Within B3LYP, orthorhombic Li2GeO3 in Cmc2_1, no. 36 is found to have a C33 of 141 GPa, a C44 of 56.7 GPa and a C66 of 39.1 GPa.
Mo2MnSnN in P4/mmm was studied in r²SCAN, where its unscreened Drude ħω_p equals 4.31 eV, its lowest-energy plasmon equals 19.15 eV, its −ε1/ε2 at 633 nm equals 0.11, its total solar absorptance of an opaque surface equals 39 %, its visible light transmission (VLT) through a 10 nm film equals 22 % and its bandwidth of hyperbolic dispersion equals 0.00 eV.
trigonal Sr3ScV2O9 in P-3m1, no. 164 was studied in r²SCAN+U, where its V atomic magnetic moment μ(V) equals 0.45 μB.
spinel CoMn2O4 (temperature: 300, mass of: O, mass: 55.0) was studied in Boltzmann equation in r²SCAN+U, with O's mass set to 55 (remark: without scattering by spins), where its b-axis lattice thermal conductivity κl at T = 300 K from Boltzmann transport theory in r2SCAN+U, with one element assigned a different mass equals 16.35 W m⁻¹ K⁻¹ and its lattice thermal conductivity along the c axis at 300 K (BTE, r2SCAN+U, one element's mass altered) equals 9.73 W m⁻¹ K⁻¹.